Simulation summary

Within r²SCAN+rVV10 with HSE06 band edges, Ba_Mg in BaMgTe2 [#62] (optimal growth conditions for forming the defect) is found to have a defect formation energy E^f for a mid-gap Fermi level of 1.27 eV.
Within r²SCAN with HSE06 band edges, C_As in gallium(III) arsenide (optimal growth conditions for forming the defect) is found to have a defect formation energy E^f for a mid-gap Fermi level of 1.49 eV.
C vacancy in C10H10N2S6Zn [C2/c] (site 8f at 0.05 0.26 0.06, in equilibrium with the phases into which the crystal would decompose) was studied in r²SCAN+rVV10 with HSE06 band edges (remark: further charges may be stable), where its defect formation energy E^f for a mid-gap Fermi level equals 0.46 eV.
Within r²SCAN with HSE06 band edges, Br on S's site in CoSbS [Pbca] (in the growth that favours it most) (remark: further charges may be stable) is found to have a defect formation energy E^f for a mid-gap Fermi level of 1.79 eV.
Within r²SCAN with HSE06 band edges, H_i in Ca2Zr3O8 [#12] (optimal growth conditions for forming the defect) is found to have a defect formation energy E^f for a mid-gap Fermi level of 0.09 eV.
Within r²SCAN with HSE06 band edges, Dy_Sc in spinel magnesium scandium selenide (optimal growth conditions for forming the defect) is found to have a defect formation energy E^f for a mid-gap Fermi level of 0.14 eV.
Within r²SCAN with HSE06 band edges, Ge_i in lutetium pyrogermanate [#2] (optimal growth conditions for forming the defect) is found to have a defect formation energy E^f for a mid-gap Fermi level of 2.80 eV.
Within r²SCAN with HSE06 band edges, O_i in ferroelectric orthorhombic zirconium dioxide (optimal growth conditions for forming the defect) is found to have a defect formation energy E^f for a mid-gap Fermi level of 1.48 eV.
C on N's site in β-Ge3N4 [P63/m] (site 6h at 0.33 0.3 0.25, in equilibrium with the phases into which the crystal would decompose) was studied in r²SCAN with HSE06 band edges, where its defect formation energy E^f for a mid-gap Fermi level equals 2.48 eV.
Within r²SCAN with HSE06 band edges, Hf_Ca in orthorhombic perovskite calcium hafnium sulfide (optimal growth conditions for forming the defect) is found to have a defect formation energy E^f for a mid-gap Fermi level of -0.69 eV.
Within r²SCAN with HSE06 band edges, F_S in NaCl-type cadmium sulphide (optimal growth conditions for forming the defect) is found to have a defect formation energy E^f for a mid-gap Fermi level of -0.54 eV.
Within r²SCAN+rVV10 with HSE06 band edges, interstitial H in Al2TeSe2 [I41md] (in the growth that favours it most) is found to have a defect formation energy E^f for a mid-gap Fermi level of 1.49 eV.
Within r²SCAN with HSE06 band edges, V_As in Na3Cd2AsO6 [#12] (optimal growth conditions for forming the defect) is found to have a defect formation energy E^f for a mid-gap Fermi level of 4.48 eV.
Within r²SCAN+rVV10 with HSE06 band edges, F on Se's site in Ag2SnSe3 [Imm2] (site 4d at 0 0.17 0.25, in the growth that favours it most) is found to have a defect formation energy E^f for a mid-gap Fermi level of 1.13 eV.
Within r²SCAN with HSE06 band edges, Ba_Rb in Rb4ThMo4O16 [#15] (at (0.23, 0.25, 0.65), Wyckoff 8f, defect E_form minimized over allowed chemical potentials) (remark: further charges may be stable) is found to have a defect formation energy E^f for a mid-gap Fermi level of -0.44 eV.
N on S's site in ZnGa2S4 [P-42m] (in the growth that favours it most) was studied in r²SCAN with HSE06 band edges, where its defect formation energy E^f for a mid-gap Fermi level equals 2.31 eV.
Within r²SCAN+rVV10 with HSE06 band edges, Br_Se in AsSe2 [#5] (growth environment most conducive to this defect, lattice site 4c (0.17, 0.79, 0.85)) is found to have a defect formation energy E^f for a mid-gap Fermi level of 1.34 eV.
H_i in tetradymite-type Sb2Te2Se (optimal growth conditions for forming the defect) was studied in r²SCAN+rVV10 with HSE06 band edges, where its defect formation energy E^f for a mid-gap Fermi level equals 1.74 eV.
Within r²SCAN+rVV10 with HSE06 band edges, Vac_Ag in AgVO3·H2O [#62] (optimal growth conditions for forming the defect) (remark: further charges may be stable) is found to have a defect formation energy E^f for a mid-gap Fermi level of 0.59 eV.
Within r²SCAN+rVV10 with HSE06 band edges, Se vacancy in SrLaAgSe2S [Cmcm] (in the growth that favours it most) (remark: further charges may be stable) is found to have a defect formation energy E^f for a mid-gap Fermi level of 2.93 eV.
Within r²SCAN with HSE06 band edges, N_Se in Cu2CdGeSe2S2 [#42] (optimal growth conditions for forming the defect) is found to have a defect formation energy E^f for a mid-gap Fermi level of 2.65 eV.